First-principles data

DFT (r2SCAN) predicts that AlPt$_3$Fe$_2$ (P2/m) has a conventional cell volume of 84.06 Å³, a number of formula units Z of 1 and a volume per atom of 14.01 Å³.
MS2 gives ScLi$_2$AsS$_4$ (C2/m) a unit-cell volume of 284.0 Å³, a number of atoms in the cell of 16 and a volume per atom of 17.75 Å³.
DFT (r2SCAN) predicts that CoCaC (P-1) has a volume of the conventional unit cell (Z = 2) of 93.12 Å³ and a volume per atom of 15.52 Å³.
DFT (PBEsol) predicts that CdZnMg$_4$As$_4$ (Cm) has a unit cell volume (20 atoms) of 408.3 Å³.